r²SCAN run on tetragonal LaMg2H7 in P41212 finished: density = 3.29 g/cm³, energy above competing phases = 11 meV/atom, cohesive energy = 2.79 eV/atom; vs measured: density = 3.349 g/cm³
r2SCAN+rVV10 run on Ba2BiO3I in P2/m finished: density = 5.81 g/cm³, energy above competing phases = 62 meV/atom, cohesive energy = 4.67 eV/atom
GGA-PBEsol run on fluorite-type CoSi2 in Fm-3m, +1% uniaxial strain along [110] finished: density = 5.080 g/cm³, mean distance to the nearest neighbour = 2.300 Å, shortest distance from Si to its first shell of neighbours = 2.300 Å, longest distance from Si to its first shell of neighbours = 2.307 Å, mean transverse strain = -0.295 %; vs measured: unstrained CoSi2 (cubic, Fm-3m): density = 4.95 g/cm³
r²SCAN run on cubic Rh2MnIn in Fm-3m finished: density = 10.21 g/cm³, states at Fermi level = 0.33 per eV per atom
r²SCAN run on tetragonal RbRu2GeAs in I4mm finished: density = 6.24 g/cm³, cohesive energy = 4.29 eV/atom, states at Fermi level = 0.59 per eV per atom
r2SCAN+rVV10 run on trigonal InSiHS in P-3m1 finished: density = 3.43 g/cm³, energy above competing phases = 33 meV/atom, cohesive energy = 3.54 eV/atom
r²SCAN run on tetragonal NaBaP in P4/nmm finished: density = 3.72 g/cm³, energy above competing phases = 21 meV/atom, cohesive energy = 3.13 eV/atom
r²SCAN run on BaZnS2 in Pnma finished: density = 4.46 g/cm³, energy above competing phases = 28 meV/atom, cohesive energy = 4.04 eV/atom